DFT results

| crystal | symmetry | method | result |
|---|---|---|---|
| Y3Ni7Rh2 | R-3m, no. 166 | r2SCAN + SOC | Rh orbital moment for magnetization along the c axis 0.055 μB |
| Ni3VS4 | P-43m, no. 215 | r2SCAN + SOC | orbital moment of Ni for a-axis magnetisation 0.052 μB; orbital moment of V for a-axis magnetisation -0.003 μB |
| CsFe2Se3 | Cmcm, no. 63 | r2SCAN + SOC | m_L(Fe) with the spin axis along [1 0.03 0] 0.058 μB; m_L(Fe) with the spin axis along [−0.04 1 0] 0.056 μB |
| Ta2Cr3Mn | R-3m, no. 166 | r2SCAN + SOC | m_L(Cr) with the spin axis along [0.50 1 0.03] 0.005 μB |